First-principles data

PET-MAD-S 1.6 (machine-learned potential) run on Cd₃ZnTe₄ in Pmm2, No. 25 finished: unit cell volume = 267.2 Å³, number of formula units Z = 1
GFN1-xTB (tight binding) run on InGaAs2 in P3m1 finished: unit cell volume (8 atoms) = 201.7 Å³